First-principles data

crystal; method; remark; valence band offset ΔEv (positive if lower in the substrate) [eV]; conduction band offset ΔEc (positive if lower in the substrate) [eV]
cubic Si(100) covered by chalcopyrite MgGeP2(001), fit 3; r2SCAN+rVV10 with HSE06 band edges; this method missed its lab check; -0.23; 0.74